At the r2SCAN level, the (110) surface plane of In5Y3 (Cmcm, #63) (top layer In, then Y) shows a surface relaxation Δz of the outer In atoms (relative to the slab center, outward positive) of -0.13 Å.
According to r2SCAN+rVV10, against HSE06's band edges, Cr on Sn's site in MgCdSn2As4 (I-4) has an EA − EV of 0.72 eV and a depth ΔE of the deepest defect level from the closer of Ec and Ev of 0.12 eV.
According to r2SCAN+U, NiNpO8Sn2 (Cmmm, #65) has an energy above the convex hull of 47 meV/atom and a crystal density of 7.37 g/cm^3.
According to r2SCAN, CoGeRuZr (P4_2/mmc, #131) has an electronic density of states near the Fermi level (within about 0.4 eV) of 0.239 states/eV per atom, a spin polarization near EF of 86.01 %, a maximum atom-resolved spin moment of 1.219 μ_B and a relative energy vs. F-43m ordering of -19.03 meV/atom.